In3Ga3AsP2Sb3 (Pm)
functional: PBEsol
cell volume V (12 atoms): 328.5 Å³
volume per atom: 27.37 Å³